[r2SCAN with HSE06 band edges] Na3Ag3W2O6F6 (space group R-3), S on F's site (remark: further charges may be stable): (1-/0) defect level above the top of the valence band = 1.71 eV, (1-/0) defect level below the bottom of the conduction band = 2.31 eV
[HSE06] O20 Sn9 Ti1 (space group C2/m, #12), point defect V_{Sn}, Wyckoff position 4i (0.4, 0, 0.9): (0/1+) defect level above the top of the valence band = 1.04 eV, (0/1+) defect level below the bottom of the conduction band = 2.23 eV, (1-/0) defect level above the top of the valence band = 1.51 eV, (1-/0) defect level below the bottom of the conduction band = 1.76 eV, (3-/1-) defect level above the top of the valence band = 1.95 eV, (3-/1-) defect level below the bottom of the conduction band = 1.32 eV
[HSE06] K3 Pa1 S6 Sn2 (space group C2/m, #12), point defect Pa_{Sn}: (2+/3+) defect level above the top of the valence band = 0.46 eV, (2+/3+) defect level below the bottom of the conduction band = 1.60 eV, (1+/2+) defect level above the top of the valence band = 1.23 eV, (1+/2+) defect level below the bottom of the conduction band = 0.83 eV, (0/1+) defect level above the top of the valence band = 1.50 eV, (0/1+) defect level below the bottom of the conduction band = 0.56 eV
[r2SCAN with HSE06 band edges] BaCuSF (space group P4/nmm), S vacancy (remark: further charges may be stable): (0/2+) defect level above the top of the valence band = 0.79 eV, (0/2+) defect level below the bottom of the conduction band = 1.98 eV
[r2SCAN with HSE06 band edges] tetragonal strontium stannate (space group I4/mcm, #140), point defect O_{i} (remark: further charges may be stable): (0/1+) defect level above the top of the valence band = 0.73 eV, (0/1+) defect level below the bottom of the conduction band = 2.75 eV, (2-/0) defect level above the top of the valence band = 2.97 eV, (2-/0) defect level below the bottom of the conduction band = 0.51 eV
[HSE06] beta-silicon nitride, O_{i}–Si_{N} complex (remark: Si_N–O_i can rearrange into a lower defect): (3-/1-) defect level above the top of the valence band = 4.87 eV, (3-/1-) defect level below the bottom of the conduction band = 0.91 eV
[HSE06] ZnInGaO4 (indium gallium zinc oxide) (space group R3m, #160), point defect Sn_{Ga} (remark: further charges may be stable): (0/1+) defect level above the top of the valence band = 3.00 eV, (0/1+) defect level below the bottom of the conduction band = 0.03 eV
[r²SCAN] amorphous Al3O3N, P on Al's site, mean over sites (remark: the same calculation in HSE06 failed its lab check in oxides; a learned potential made the glass): (1+/2+) defect level above the top of the valence band = 2.58 eV, (0/1+) defect level above the top of the valence band = 1.33 eV, (1-/0) defect level above the top of the valence band = 3.66 eV, (0/2+) defect level above the top of the valence band = 1.96 eV
[r2SCAN with HSE06 band edges] Al1 B6 O18 Sc1 Sr6 (space group R-3, #148), point defect Mg_{Sc} (remark: further charges may be stable): (1-/0) defect level above the top of the valence band = 1.54 eV, (1-/0) defect level below the bottom of the conduction band = 5.35 eV
[DD-RSH-CAM] Ga2 Ge1 N4 Zn1 (space group I-42m, #121), point defect Li_{Zn} (remark: further charges may be stable): (1-/0) defect level above the top of the valence band = 0.91 eV, (1-/0) defect level below the bottom of the conduction band = 2.53 eV
[HSE06] a-O-Te (33.3 at.% Te, balance O), point defect Si_{Te}, mean across sites (remark: this method failed its lab check; a learned potential made the glass; the carrier often lies away from the defect): (2-/0) defect level above the top of the valence band = 2.53 eV, (2-/0) defect level below the bottom of the conduction band = 1.39 eV
[DD-RSH-CAM] Hg1 Mg2 S4 Zn1 (space group I-42m, #121), point defect V_{Zn} (remark: further charges may be stable): (2+/4+) defect level above the top of the valence band = 0.57 eV, (2+/4+) defect level below the bottom of the conduction band = 2.95 eV, (0/2+) defect level above the top of the valence band = 1.39 eV, (0/2+) defect level below the bottom of the conduction band = 2.13 eV, (2-/0) defect level above the top of the valence band = 1.94 eV, (2-/0) defect level below the bottom of the conduction band = 1.58 eV
[HSE06] a-O-Hf (33.3 at.% Hf, balance O), point defect Cu_{i}, mean across sites (remark: this method failed its lab check; a learned potential made the glass): (2+/3+) defect level above the top of the valence band = 0.71 eV, (2+/3+) defect level below the bottom of the conduction band = 4.91 eV, (1+/2+) defect level above the top of the valence band = 2.04 eV, (1+/2+) defect level below the bottom of the conduction band = 3.58 eV, (0/1+) defect level above the top of the valence band = 4.84 eV, (0/1+) defect level below the bottom of the conduction band = 0.78 eV
[r2SCAN with HSE06 band edges] Ag2 Al2 S3 Se1 (space group C2, #5), point defect S_{Al}: (3-/2-) defect level above the top of the valence band = 2.44 eV, (3-/2-) defect level below the bottom of the conduction band = 0.48 eV
[PBE0] wurtzite zinc oxide (space group P6_3mc, #186), V_{O}–Si_{Zn} complex (remark: Si_Zn–v_O(+4) may not be converged): (2+/4+) defect level above the top of the valence band = 1.77 eV
[HSE06] Ba4 O10 Zr3 (space group I4/mmm, #139), point defect V_{Ba}, on the 4e position, fractional coordinates 0, 0, 0.3: (1-/0) defect level above the top of the valence band = 0.60 eV, (1-/0) defect level below the bottom of the conduction band = 4.09 eV, (2-/1-) defect level above the top of the valence band = 0.63 eV, (2-/1-) defect level below the bottom of the conduction band = 4.06 eV